First-principles data

[r2SCAN] ErNiAl₄ [Cmcm]: resistivity times mean free path along worst axis = 34.5 ×10⁻¹⁶ Ω m²